Calculated properties

- Hf2Se3 (space group Cc): r2SCAN, Reuss's bound at 300 K r2SCAN Reuss-averaged bulk modulus at 300 K 71.8 GPa